DFT results

Calculations on PtCs₄CN₂ in C2/m with r2SCAN yield a net magnetic moment per f.u. of 0.00 μ_B.